Calculated properties

Formula; Space group; System; Functional; Result
triclinic C₆H₅NO₇PbS; P1̄, no. 2; -; r2SCAN+rVV10; nearest-neighbour bond length d(Pb–O) 2.44 Å
rhombohedral V₃Co₂Ga₂; R3̄m, no. 166; -; r2SCAN; "nearest-neighbour bond length d(V–Co) 2.40 Å; nearest-neighbour bond length d(Co–Ga) 2.46 Å"
monoclinic Y₅Ni₂; C2/c, no. 15; (111̄) slab, treated as non-magnetic; r2SCAN; surface formation energy 1.14 J m-2
tetragonal Y₂Cu₂Au; P4/mbm, no. 127; -; r2SCAN; "reflection dip wavelength λ_dip 430 nm; reflectance at the dip minimum 30 %"